Computed values

formula & space group & theory & long-wave birefringence by independent particles & long-wave refractive index by independent particles \\
\hline
CdSnAsP & I212121 & r²SCAN with independent particles and HSE06's gap, at long wavelengths & 0.048 & 3.36 \\
Ti3O4 & C2/m & r²SCAN+U with independent particles and r²SCAN+U's gap, at long wavelengths & 0.946 & 3.16 \\
Ga8O5(BO4)(BO3)3 & Cm & r²SCAN with independent particles and HSE06's gap, at long wavelengths & 0.042 & 1.68 \\